Calculated properties

With r2SCAN+rVV10, we obtain for C₁₃H₁₄N₂ [P1̄] an average Bader charge of C of 0.13 e, an average Bader charge of H of 0.07 e and an average Bader charge of N of -1.35 e.
Calculations on Ba₃P₄Pd [Immm] with r2SCAN+rVV10 yield an average Bader charge of Ba of 1.29 e, an average Bader charge of Pd of -0.25 e and an average Bader charge of P of -0.91 e.
Calculations on AlAtCaO₆ [P3̄1c] with r2SCAN yield an average Bader charge of Ca of 1.68 e, an average Bader charge of Al of 2.59 e, an average Bader charge of At of 3.32 e and an average Bader charge of O of -1.27 e.
Calculations on CsNiS₃U [Cmcm] with r2SCAN+rVV10 yield an average Bader charge of Cs of 0.81 e, an average Bader charge of Ni of 0.40 e, an average Bader charge of U of 2.02 e and an average Bader charge of S of -1.08 e.